With r2SCAN, we obtain for In4IrRhSc2 [Amm2] a plasma frequency of 4.09 eV, an RMS Fermi velocity of 5.13 ×10⁵ m/s, a λ × ρ0 of 16.0 ×10⁻¹⁶ Ω m², a lowest Drude plasma frequency of 3.98 eV, an ωp,max of 4.23 eV and a ρλ along the most favorable axis of 14.8 ×10⁻¹⁶ Ω m².
Calculations on Ca2Pd2Cd [Immm] with r2SCAN yield a plasma frequency of 5.11 eV, an RMS Fermi velocity of 7.47 ×10⁵ m/s, a λ × ρ0 of 14.8 ×10⁻¹⁶ Ω m², a lowest Drude plasma frequency of 4.64 eV, an ωp,max of 5.77 eV and a ρλ along the most favorable axis of 12.0 ×10⁻¹⁶ Ω m².
Calculations on Ge5Ti6 [Ibam] with r2SCAN yield a plasma frequency of 2.02 eV, an RMS Fermi velocity of 1.63 ×10⁵ m/s, a λ × ρ0 of 22.4 ×10⁻¹⁶ Ω m², a lowest Drude plasma frequency of 1.25 eV, an ωp,max of 2.76 eV and a ρλ along the most favorable axis of 13.8 ×10⁻¹⁶ Ω m².
With r2SCAN, we obtain for BaGaInPd [R3m] a plasma frequency of 4.36 eV, an RMS Fermi velocity of 5.02 ×10⁵ m/s, a λ × ρ0 of 15.5 ×10⁻¹⁶ Ω m², a lowest Drude plasma frequency of 3.10 eV, an ωp,max of 4.87 eV and a ρλ along the most favorable axis of 13.9 ×10⁻¹⁶ Ω m².
Calculations on Ni2RuSe4 [P-1] with r2SCAN yield a plasma frequency of 2.61 eV, an RMS Fermi velocity of 2.83 ×10⁵ m/s, a λ × ρ0 of 22.5 ×10⁻¹⁶ Ω m², a lowest Drude plasma frequency of 2.30 eV, an ωp,max of 2.98 eV and a ρλ along the most favorable axis of 18.0 ×10⁻¹⁶ Ω m².
Calculations on La3Ni2Zn9 [Immm] with r2SCAN yield a plasma frequency of 3.35 eV, an RMS Fermi velocity of 3.82 ×10⁵ m/s, a λ × ρ0 of 18.3 ×10⁻¹⁶ Ω m², a lowest Drude plasma frequency of 2.78 eV, an ωp,max of 3.99 eV and a ρλ along the most favorable axis of 13.9 ×10⁻¹⁶ Ω m².
With r2SCAN, we obtain for IrLa2MgSr [P4/mmm] a plasma frequency of 3.06 eV, an RMS Fermi velocity of 4.97 ×10⁵ m/s, a λ × ρ0 of 27.6 ×10⁻¹⁶ Ω m², a lowest Drude plasma frequency of 2.57 eV, an ωp,max of 3.28 eV and a ρλ along the most favorable axis of 24.3 ×10⁻¹⁶ Ω m².
With r2SCAN, we obtain for AuSSe2Y4 [P2/m] a plasma frequency of 2.91 eV, an RMS Fermi velocity of 3.72 ×10⁵ m/s, a λ × ρ0 of 24.0 ×10⁻¹⁶ Ω m², a lowest Drude plasma frequency of 2.50 eV, an ωp,max of 3.15 eV and a ρλ along the most favorable axis of 21.1 ×10⁻¹⁶ Ω m².
Calculations on Cl7Cs2Pu2 [Cmmm] with r2SCAN+U yield a plasma frequency of 0.29 eV, an RMS Fermi velocity of 0.36 ×10⁵ m/s, a λ × ρ0 of 239 ×10⁻¹⁶ Ω m², a lowest Drude plasma frequency of 0.04 eV, an ωp,max of 0.45 eV and a ρλ along the most favorable axis of 109 ×10⁻¹⁶ Ω m².
With r2SCAN, we obtain for Y5Ir4Si14 [P21/c] a plasma frequency of 1.71 eV, an RMS Fermi velocity of 2.31 ×10⁵ m/s, a λ × ρ0 of 43.7 ×10⁻¹⁶ Ω m², a lowest Drude plasma frequency of 1.46 eV, an ωp,max of 1.90 eV and a ρλ along the most favorable axis of 37.9 ×10⁻¹⁶ Ω m².
With r2SCAN, we obtain for Sc4Sb2TeSe [P2/m] a plasma frequency of 3.91 eV, an RMS Fermi velocity of 5.34 ×10⁵ m/s, a λ × ρ0 of 18.1 ×10⁻¹⁶ Ω m², a lowest Drude plasma frequency of 3.80 eV, an ωp,max of 4.05 eV and a ρλ along the most favorable axis of 17.3 ×10⁻¹⁶ Ω m².
Calculations on Rb2AgCuCl6 [I4/mmm] with r2SCAN+U+rVV10 yield a plasma frequency of 1.69 eV, an RMS Fermi velocity of 4.06 ×10⁵ m/s, a λ × ρ0 of 71.7 ×10⁻¹⁶ Ω m², a lowest Drude plasma frequency of 1.43 eV, an ωp,max of 1.81 eV and a ρλ along the most favorable axis of 63.4 ×10⁻¹⁶ Ω m².